* elpasolite-type N2H8NaAlF6: r²SCAN highest H NQR frequency 0.167 MHz, F-site V_zz 6.05 ×10²¹ V/m², electric field gradient asymmetry η at the fluorine nucleus 0.00
* Ni2Pt in Cmcm: r²SCAN highest Ni NQR frequency 2.37 MHz
* Cu3Ag4BaF12 in #204: r2SCAN+U highest Cu NQR frequency 34.2 MHz, F-site V_zz 7.72 ×10²¹ V/m², electric field gradient asymmetry η at the fluorine nucleus 0.80
* Al2Cu2Pd2TiMg in #115: r²SCAN highest Cu NQR frequency 3.55 MHz
* Al2Ga2MgSr in #164: r²SCAN highest Al NQR frequency 1.64 MHz
* LaMnCuGe2 in I-4m2: r²SCAN highest Ge NQR frequency 7.21 MHz
* Ir3Rh4Co2 in #12: r²SCAN highest Co NQR frequency 3.20 MHz
* IrNaK2H6 in #225: r²SCAN highest H NQR frequency 0.068 MHz